r²SCAN gives BaSrCd<sub>2</sub>F<sub>8</sub> (I-4, #82) a formation energy of -3.31 eV atom⁻¹.
r²SCAN+rVV10 predicts that Cs2KYCl6 (P21/c) has an avg. Bader charge (Cs) of 0.88 e, an avg. Bader charge (K) of 0.85 e, an avg. Bader charge (Y) of 2.18 e and an avg. Bader charge (Cl) of -0.80 e.